Computed values

With r2SCAN+rVV10, we obtain for La3AgSnSe7 in P63 a unit cell volume of 637.0 Å³, a number of formula units Z of 2 and a volume per atom of 26.54 Å³.
Calculations on In6LuScO2 in Fm-3m with r2SCAN yield a conventional cell volume of 847.3 Å³, a number of atoms in the cell of 40 and a volume per atom of 21.18 Å³.
Calculations on Ta3W5 in P4/mmm with PBEsol yield a unit-cell volume of 130.4 Å³, a number of atoms in the cell of 8 and a volume per atom of 16.30 Å³.
With r2SCAN, we obtain for NaRh2H7 in Cmmm a cell volume V of 162.8 Å³ and a number of formula units Z of 2.